We ran DFT-r2SCAN on BiO5SrV (P-1, No. 2) (temperature: 300 K) and found that its frequency ω at which the normalized cumulative κL of 100 nm grains reaches 50% is 46 cm^-1 and its frequency ω at which the normalized cumulative κL of 100 nm grains reaches 90% is 316 cm^-1.
When amorphous Y50Zr50 oxide is calculated with r²SCAN+rVV10 (remark: a learned potential made the glass), the density is 5.35 g/cm^3.
We ran DFT-r2SCAN on BiIn15 (P-6m2, No. 187) and found that its optical absorption per unit volume of a small spherical particle in water between 400 and 700 nm is 3.4 μm²/μm³ and its optical absorption per unit volume of a small spherical particle in water between 700 and 1350 nm is 0.91 μm²/μm³.
When K2Na4Co2O5 (P42/mnm) is calculated with r²SCAN+U, the effective mass of electrons is 0.68 m_0.
We ran r²SCAN shifted to the HSE06 gap on KRhS3V (P2_1/m, No. 11) and found that its theoretical offset of the absorption onset above the band gap is 0.07 eV, its lowest photon energy with direct absorption coefficient α_dir ≥ 10 μm⁻¹ is 1.46 eV and its ideal solar cell efficiency η (thickness L = 0.5 μm, direct absorption) is 27.7 %.
We ran r²SCAN+U on Mg5MnO6 (C2/m, No. 12) and found that its theoretical Eg is 3.44 eV.
We ran optB88-vdW on Sn replacing Pb (Sn_Pb) (site 2 of 6) in Pb6SSe3Te2 (Pmm2, No. 25) (1 in every 12 substituted) and found that its theoretical largest eigenvalue gap in the neighborhood of the Fermi level is 0.463 eV and its theoretical energy gap between occupied and unoccupied states is 0.463 eV.
When In10NiS10 (Pbam, No. 55) is calculated with DFT-r2SCAN, the effective mass of electrons is 0.15 m_0.
When ordered FeRh2Ga0.5Al0.5 (P4/mmm, No. 123) is calculated with r²SCAN + spin-orbit coupling, the MAE density is -0.080 MJ/m³, the magnetic anisotropy energy (MAE) is -0.027 meV per magnetic atom and the net spin magnetization is 0.99 T.
We ran DFT-PBEsol on Al3Hf2Pt (Cmmm, No. 65) and found that its lowest optical phonon frequency at Γ (imaginary shown as negative) is 87.26 cm^-1.
When electrons in the conduction band of AgAsO3 (C2/m, No. 12) is calculated with HSE06 + spin-orbit coupling, the thermoelectric power at 600 K and a carrier density of 1e+18 cm⁻³ is -433 μV K⁻¹, the thermoelectric power at 600 K and a carrier density of 1e+19 cm⁻³ is -240 μV K⁻¹ and the thermoelectric power at 600 K and a carrier density of 1e+20 cm⁻³ is -85 μV K⁻¹.
When GeSb2S2Te2 (Pmm2) is calculated with TM (remark: doubtful: it includes the strain energy of another functional's geometry), the E_f is -0.07 eV per atom.
When AgAuSc2 (P4/mmm, No. 123) is calculated with DFT-r2SCAN, the CIE L* is 64, the a* coordinate in CIELAB color space is 15, the CIELAB yellow-blue coordinate b* is 3 and the colour coordinate C* (CIELAB) is 15.
When CaAl2O4 (P21/c) is calculated with DFT-r2SCAN, the ratio of bulk modulus to shear modulus is 1.85, the longitudinal acoustic velocity is 7.19 km s⁻¹, the shear wave velocity is 4.03 km s⁻¹, the average sound speed v_avg is 4.48 km s⁻¹, the Debye temperature is 575 K and the κph,min is 1.6 W/(m K).
We ran r²SCAN with HSE06 band edges on N replacing O (N_O) in BGeLiO4 (I-4, No. 82) and found that its (0/-) thermodynamic transition level above the valence band edge is 3.53 eV and its (0/-) thermodynamic transition level below the conduction band edge is 3.25 eV.
We ran DFT-r2SCAN on ScMgCuAu (F-43m) and found that its partial DOS of Sc 3d states at EF per eV and Sc atom is 1.08, its partial DOS of Cu 3d states at EF per eV and Cu atom is 0.10 and its partial DOS of Au 5d states at EF per eV and Au atom is 0.073.
When SrCr2SnO6 (R3) is calculated with r²SCAN+U (remark: without LO-TO splitting), the highest-frequency Γ mode without LO–TO splitting is 700 cm^-1.
When a statistically disordered mixed crystal of InxRu1−xSb (x = 0.867) (F-43m, No. 216) is calculated with DFT-HSE06, the theoretical Eg is 0.31 eV.
We ran DFT-r2SCAN on Cu2P (Fm-3m) and found that its E_f is -0.12 eV per atom.
When α-AgGaO2 (shear strain of +3% between the [11-20] and [0001] directions) is calculated with DFT-PBEsol, the lowest optical phonon frequency at Γ (imaginary shown as negative) is 83.06 cm^-1.
When MnFe4B2P (I4/mcm) is calculated with DFT-r2SCAN, the avg. Bader vol. (Mn) is 8.7 Å3, the avg. Bader vol. (Fe) is 9.8 Å3, the avg. Bader vol. (B) is 8.2 Å3 and the avg. Bader vol. (P) is 13.9 Å3.
We ran DFT-r2SCAN on HfNbRu2 (P4/mmm, No. 123) and found that its bare Drude plasma energy is 4.55 eV, its smallest eigenvalue of the unscreened plasma frequency tensor is 4.13 eV, its position of the lowest plasmon resonance is 14.82 eV, its solar-weighted absorptance of an optically thick sample is 43 %, its visible light transmittance of a 10 nm film is 16 % and its hyperbolic spectral bandwidth Δ(ħω) is 0.00 eV.
We ran r²SCAN+rVV10 on IrSr6Zn (C2/m, No. 12) and found that its per-atom electron population of the occupied Ir(5d) states is 9.0, its mean energy of the filled iridium 5d states measured from the Fermi level is -1.89 eV, its per-atom electron population of the occupied Zn(3d) states is 10 and its mean energy of the filled zinc 3d states measured from the Fermi level is -7.53 eV.
When CeNi6Zn6 (Immm, No. 71) is calculated with revTPSS, the theoretical Eg is 0.00 eV.